First-principles data

We ran r2SCAN+rVV10 on In4PdRh3 (Im-3m, no. 229) (remark: the magnetic order is undecided) and found that its net magnetic moment is 0.00 μB per formula unit.

When YAl2 (Fd-3m) is calculated with DFT (PBE), the net magnetic moment is 0.00 μB per formula unit.

We ran DFT (r2SCAN) on TiCsBr3 (P6_3/mmc, no. 194) (remark: doubtful: the k-mesh, or the interpolation on it, may be too coarse; other calculations of this phase find no net moment) and found that its net magnetic moment is 2.00 μB per formula unit.

We ran r2SCAN0 on VCa16Cs15I16Br32 (Cm, no. 8) (remark: the magnetic order is undecided) and found that its net magnetic moment is 4.0 μB per formula unit.

We ran DFT (r2SCAN) on ThAs2 (thorium diarsenide) (Pnma, no. 62) and found that its net magnetic moment is 0.00 μB per formula unit.

When AgCs2Sb (Cmcm, no. 63) is calculated with DFT (r2SCAN), the net magnetic moment is 0.00 μB per formula unit.

We ran DFT (r2SCAN) on CuKS (Pnma, no. 62) and found that its net magnetic moment is 0.00 μB per formula unit.

We ran DFT (PBE) on CoFe2Nb3B (Fd-3m, no. 227) and found that its net magnetic moment is 4.02 μB per formula unit.

When MoK3Te4 (I-43m, no. 217) is calculated with DFT (PBEsol) (remark: another spin order may be lower), the net magnetic moment is 0.90 μB per formula unit.

We ran DFT (r2SCAN) on TlNaKRbF6 (P-1, no. 2) and found that its net magnetic moment is 0.00 μB per formula unit.

We ran hybrid DFT (HSE06) on Fe2Ge3O8 (C2/m, no. 12) and found that its net magnetic moment is 0.00 μB per formula unit.

We ran DFT (PBEsol) on Fe2CoGe (F-43m) and found that its net magnetic moment is 5.01 μB per formula unit.

When Hf2ON2 (Immm) is calculated with DFT (r2SCAN), the net magnetic moment is 0.00 μB per formula unit.

When Sb2O5 (Cc) is calculated with DFT (r2SCAN), the net magnetic moment is 0.00 μB per formula unit.

We ran SCAN on L12 Pt3Lu and found that its net magnetic moment is 0.00 μB per formula unit.

When InTlTeO6 (Cmmm, no. 65) is calculated with r2SCAN+rVV10, the net magnetic moment is 0.00 μB per formula unit.